LaRhTl2 [Cmcm] | DFT (PBE) | conventional cell volume 397.9 Å³ | number of formula units Z 4 | volume per atom 24.87 Å³
InAl2P2As [I-4m2] | DFT (PBEsol) | conventional cell volume (Z = 2) 273.7 Å³ | volume per atom 22.81 Å³
ScB3N4 [Imm2] | PBE+D3(BJ) | conventional cell volume (Z = 4) 298.0 Å³
HfGeO4 [I41/a] | r²SCAN+D3 | conventional cell volume (Z = 4) 246.2 Å³
GeSiC₂ [P6̄m2] | GFN1-xTB (tight binding) (remark: doubtful: it relaxed to a cell whose proportions differ from the given one's by over 8%) | conventional cell volume 72.97 Å³ | number of formula units Z 1
Na₂BaSrB₂O₆ [Cm] | DFT (PBEsol) | conventional cell volume 307.5 Å³ | number of formula units Z 2 | volume per atom 12.81 Å³
TaWSe₄ (tantalum tungsten selenide) [P6̄m2] | rev-vdW-DF2 | conventional cell volume (6 atoms) 128.0 Å³ | volume per atom 21.33 Å³
SrCa₃CdO₅ (strontium calcium cadmium oxide) [Cm] | r2SCAN meta-GGA | conventional cell volume 285.2 Å³ | number of atoms in the cell 20 | volume per atom 14.26 Å³